1. Ba₂MgAs₂ [Cmc2₁, orthorhombic]: HSE06+SOC undoped Seebeck coefficient with scattering by density of states (900 K) -550 μV/K